First-principles data

orthorhombic CaMn₂N₃ [Cmcm, orthorhombic] by DFT (r2SCAN) -> cell volume 307.5 Å³, number of formula units Z 4
monoclinic (HClO)(Cl₂) [P2₁, monoclinic] by r²SCAN+D4 -> cell volume (10 atoms) 227.1 Å³, volume per atom 22.71 Å³